LiV(PO4)F (P-1) by HSE06+D3 (remark: the magnetic order is undecided) -> total magnetic moment per formula unit 2.0 Bohr magnetons
CdLi2Sb (Fm-3m, #225) by r2SCAN -> total magnetic moment per formula unit 0.00 μB
Ga2PtIrBa2 (P4mm, #99) by r2SCAN+rVV10 -> net magnetic moment 0.00 μB per formula unit
Fe2Sr2GeO7 (P21, #4) by PBE+U -> net magnetic moment 0.00 μB per formula unit
Cd4Cu5Mg (P4/m, #83) by r2SCAN -> total magnetic moment per formula unit 0.00 Bohr magnetons
HfLa2SrRb4O8 (Cmce, #64) by r2SCAN+rVV10 -> magnetic moment per formula unit 0.00 μB
V2Pb2BaO8 (R-3m, #166) by r2SCAN -> magnetic moment 0.00 μB/formula unit
KPS2 (C2/c, #15) by HSE06+D3 -> net magnetic moment 0.00 μB per formula unit